First-principles data

crystal	symmetry	theory	lattice vibrational entropy at 50 K [J/(mol K)]	lattice vibrational entropy at 100 K [J/(mol K)]	lattice vibrational entropy at 200 K [J/(mol K)]	lattice vibrational entropy at 298 K [J/(mol K)]	lattice vibrational entropy at 600 K [J/(mol K)]	lattice vibrational entropy at 1000 K [J/(mol K)]	measured
Al1 In1 O6 W1	#163	r2SCAN meta-GGA	8.1	33.3	92.7	148.5	278.1	386.1	-
Cd1 Cl2 F2 Rb2	#139	r²SCAN+rVV10	36.4	103.6	201.6	266.0	385.0	473.2	-
AgI-IV	-	r²SCAN+rVV10	32.0	59.8	92.4	112.0	146.6	172.0	AgI (phase not stated): standard entropy 115.5 J/(mol K) (298 K)
Ba3 Fe1 O7 Sb1	#107	r²SCAN+U	24	84	202	294	482	631	-
Al3CrS6	R3	r2SCAN meta-GGA	8	44	141	221	381	506	-
Cu2ZnGeTe2S2	C2	r2SCAN meta-GGA	38.4	105.6	212.0	284.0	419.2	520.0	-
langasite-type Ba3Zn3(TeO6)(PO4)2	-	r2SCAN meta-GGA	53	161	354	508	840	1113	-
tetragonal YOF	P4/nmm	r2SCAN meta-GGA	3.3	15.0	42.6	65.1	112.2	149.4	-
Ag1 Sc1 Se3 Sr1	#11	r2SCAN meta-GGA	34.2	94.2	181.8	238.2	340.8	417.0	-
Sr3As2	Pnma	r²SCAN+rVV10	29.5	84.5	160.5	208.5	294.0	357.5	-
Bi5 Fe2 O12	#12	r²SCAN+U	51	146	332	483	785	1020	-
Ce2 In8 Rh1	#123	r2SCAN meta-GGA	76	205	375	481	670	810	-